{"compound": "Ca₈Fe₅W₃O₂₄", "space_group": "P1̄", "method": "r2SCAN+U", "energy above hull (E_hull) [meV atom⁻¹]": 11, "D(E_F) [per eV per atom]": 0.11, "bare linear specific-heat coefficient γ_b [mJ/(mol K²)]": 10.4, "density ρ [g/cm³]": 5.53, "Fermi-level density of states g(E_F) in the presence of SOC [per eV per atom]": 0.11}
{"compound": "ScHf5N3", "space_group": "C2/m", "method": "r²SCAN", "energy above hull (E_hull) [meV atom⁻¹]": 75, "cohesive energy of the solid [eV per atom]": 6.93, "D(E_F) [per eV per atom]": 0.37, "bare linear specific-heat coefficient γ_b [mJ/(mol K²)]": 7.83, "density ρ [g/cm³]": 11.76, "energy of formation including the spin-orbit interaction [eV per atom]": -1.347}
{"compound": "Mn₃Zn₂N", "space_group": "P4₁32", "method": "r²SCAN", "energy above hull (E_hull) [meV atom⁻¹]": 22, "cohesive energy of the solid [eV per atom]": 3.19, "D(E_F) [per eV per atom]": 0.45, "bare linear specific-heat coefficient γ_b [mJ/(mol K²)]": 6.30, "density ρ [g/cm³]": 7.19}
{"compound": "Bi2NiUO8", "space_group": "Cmmm", "method": "r2SCAN+U", "energy above hull (E_hull) [meV atom⁻¹]": 113, "D(E_F) [per eV per atom]": 0.15, "bare linear specific-heat coefficient γ_b [mJ/(mol K²)]": 4.3, "density ρ [g/cm³]": 8.32, "Fermi-level density of states g(E_F) in the presence of SOC [per eV per atom]": 0.15}
{"compound": "Ti4PTe5", "space_group": "C2/m", "method": "r²SCAN", "energy above hull (E_hull) [meV atom⁻¹]": 50, "cohesive energy of the solid [eV per atom]": 4.24, "D(E_F) [per eV per atom]": 0.44, "bare linear specific-heat coefficient γ_b [mJ/(mol K²)]": 10.3, "density ρ [g/cm³]": 6.02, "energy of formation including the spin-orbit interaction [eV per atom]": -0.893}
{"compound": "Ti₈C₄N", "space_group": "R3̄m", "method": "r²SCAN", "energy above hull (E_hull) [meV atom⁻¹]": 15, "cohesive energy of the solid [eV per atom]": 6.61, "D(E_F) [per eV per atom]": 0.39, "bare linear specific-heat coefficient γ_b [mJ/(mol K²)]": 12.1, "density ρ [g/cm³]": 4.68}
{"compound": "Ti₅WGa₄", "space_group": "P4/mmm", "method": "r²SCAN", "energy above hull (E_hull) [meV atom⁻¹]": 74, "cohesive energy of the solid [eV per atom]": 4.67, "D(E_F) [per eV per atom]": 0.38, "bare linear specific-heat coefficient γ_b [mJ/(mol K²)]": 9.0, "density ρ [g/cm³]": 7.42, "energy of formation including the spin-orbit interaction [eV per atom]": -0.390}
{"compound": "Y2Pt4Zn5", "space_group": "Fmmm", "method": "r²SCAN", "energy above hull (E_hull) [meV atom⁻¹]": 54, "cohesive energy of the solid [eV per atom]": 4.28, "D(E_F) [per eV per atom]": 0.35, "bare linear specific-heat coefficient γ_b [mJ/(mol K²)]": 9.1, "density ρ [g/cm³]": 10.83, "energy of formation including the spin-orbit interaction [eV per atom]": -0.778}
{"compound": "Ca2MgAg3Al4", "space_group": "P-4m2", "method": "r²SCAN", "energy above hull (E_hull) [meV atom⁻¹]": 93, "cohesive energy of the solid [eV per atom]": 3.10, "D(E_F) [per eV per atom]": 0.48, "bare linear specific-heat coefficient γ_b [mJ/(mol K²)]": 11.2, "density ρ [g/cm³]": 4.20}
{"compound": "Hf₆Os₇Al₁₆", "space_group": "Fm3̄m", "method": "r²SCAN", "energy above hull (E_hull) [meV atom⁻¹]": 45, "cohesive energy of the solid [eV per atom]": 5.85, "D(E_F) [per eV per atom]": 0.53, "bare linear specific-heat coefficient γ_b [mJ/(mol K²)]": 36.5, "density ρ [g/cm³]": 10.21, "energy of formation including the spin-orbit interaction [eV per atom]": -0.598}
{"compound": "Hf9InSn2", "space_group": "P4/mmm", "method": "r²SCAN", "energy above hull (E_hull) [meV atom⁻¹]": 17, "cohesive energy of the solid [eV per atom]": 5.75, "D(E_F) [per eV per atom]": 0.58, "bare linear specific-heat coefficient γ_b [mJ/(mol K²)]": 16.3, "density ρ [g/cm³]": 12.59, "energy of formation including the spin-orbit interaction [eV per atom]": -0.237}
{"compound": "Zr₅Mn₄Fe", "space_group": "P4/mmm", "method": "r²SCAN", "energy above hull (E_hull) [meV atom⁻¹]": 124, "cohesive energy of the solid [eV per atom]": 4.61, "D(E_F) [per eV per atom]": 0.95, "bare linear specific-heat coefficient γ_b [mJ/(mol K²)]": 22.4, "density ρ [g/cm³]": 6.54}
{"compound": "V₂MoAl", "space_group": "P4/mmm", "method": "r²SCAN", "energy above hull (E_hull) [meV atom⁻¹]": 54, "cohesive energy of the solid [eV per atom]": 4.86, "D(E_F) [per eV per atom]": 0.70, "bare linear specific-heat coefficient γ_b [mJ/(mol K²)]": 6.56, "density ρ [g/cm³]": 6.49}
{"compound": "Y3PtZn3Ge2", "space_group": "P-62m", "method": "r²SCAN", "energy above hull (E_hull) [meV atom⁻¹]": 0.0, "cohesive energy of the solid [eV per atom]": 4.25, "D(E_F) [per eV per atom]": 0.37, "bare linear specific-heat coefficient γ_b [mJ/(mol K²)]": 7.83, "density ρ [g/cm³]": 7.55, "energy of formation including the spin-orbit interaction [eV per atom]": -0.890}
{"compound": "YMgPt₆", "space_group": "P4/mmm", "method": "r²SCAN", "energy above hull (E_hull) [meV atom⁻¹]": 8, "cohesive energy of the solid [eV per atom]": 5.82, "D(E_F) [per eV per atom]": 0.85, "bare linear specific-heat coefficient γ_b [mJ/(mol K²)]": 16.00, "density ρ [g/cm³]": 16.46, "energy of formation including the spin-orbit interaction [eV per atom]": -0.795}
{"compound": "ordered W₀.₅Mo₂.₅Al", "space_group": "P4̄m2", "method": "r²SCAN", "energy above hull (E_hull) [meV atom⁻¹]": 5, "cohesive energy of the solid [eV per atom]": 5.64, "D(E_F) [per eV per atom]": 0.44, "bare linear specific-heat coefficient γ_b [mJ/(mol K²)]": 4.16, "density ρ [g/cm³]": 9.82, "energy of formation including the spin-orbit interaction [eV per atom]": -0.222}
{"compound": "LuZn₂", "space_group": "Imma", "method": "r²SCAN", "energy above hull (E_hull) [meV atom⁻¹]": 0.0, "cohesive energy of the solid [eV per atom]": 2.84, "D(E_F) [per eV per atom]": 0.44, "bare linear specific-heat coefficient γ_b [mJ/(mol K²)]": 3.09, "density ρ [g/cm³]": 9.15}
{"compound": "Ba₂Au₄Ge₃Si", "space_group": "P4̄m2", "method": "r²SCAN", "energy above hull (E_hull) [meV atom⁻¹]": 43, "cohesive energy of the solid [eV per atom]": 3.91, "D(E_F) [per eV per atom]": 0.41, "bare linear specific-heat coefficient γ_b [mJ/(mol K²)]": 9.6, "density ρ [g/cm³]": 9.69, "energy of formation including the spin-orbit interaction [eV per atom]": -0.525}
{"compound": "MgPdCu₂", "space_group": "P4/mmm", "method": "r²SCAN", "energy above hull (E_hull) [meV atom⁻¹]": 64, "cohesive energy of the solid [eV per atom]": 3.70, "D(E_F) [per eV per atom]": 0.20, "bare linear specific-heat coefficient γ_b [mJ/(mol K²)]": 1.92, "density ρ [g/cm³]": 7.91}
{"compound": "Cu₆Zn₅Al", "space_group": "Cmmm", "method": "r²SCAN", "energy above hull (E_hull) [meV atom⁻¹]": 14, "cohesive energy of the solid [eV per atom]": 3.00, "D(E_F) [per eV per atom]": 0.22, "bare linear specific-heat coefficient γ_b [mJ/(mol K²)]": 6.1, "density ρ [g/cm³]": 8.14}
{"compound": "VPdPt₂", "space_group": "I4/mmm", "method": "r²SCAN", "energy above hull (E_hull) [meV atom⁻¹]": 0.0, "cohesive energy of the solid [eV per atom]": 5.52, "D(E_F) [per eV per atom]": 0.67, "bare linear specific-heat coefficient γ_b [mJ/(mol K²)]": 6.36, "density ρ [g/cm³]": 15.57, "energy of formation including the spin-orbit interaction [eV per atom]": -0.476}
{"compound": "Co₂Ni₅Rh₅", "space_group": "C2/m", "method": "r²SCAN", "energy above hull (E_hull) [meV atom⁻¹]": 28, "cohesive energy of the solid [eV per atom]": 4.97, "D(E_F) [per eV per atom]": 0.91, "bare linear specific-heat coefficient γ_b [mJ/(mol K²)]": 25.7, "density ρ [g/cm³]": 10.51}
{"compound": "ScAl", "space_group": "P4/mmm", "method": "r²SCAN", "energy above hull (E_hull) [meV atom⁻¹]": 6, "cohesive energy of the solid [eV per atom]": 4.28, "D(E_F) [per eV per atom]": 0.53, "bare linear specific-heat coefficient γ_b [mJ/(mol K²)]": 2.50, "density ρ [g/cm³]": 3.09}
{"compound": "LaAgGa₂Al", "space_group": "I4̄m2", "method": "r²SCAN", "energy above hull (E_hull) [meV atom⁻¹]": 0.0, "cohesive energy of the solid [eV per atom]": 3.78, "D(E_F) [per eV per atom]": 0.25, "bare linear specific-heat coefficient γ_b [mJ/(mol K²)]": 2.95, "density ρ [g/cm³]": 6.71}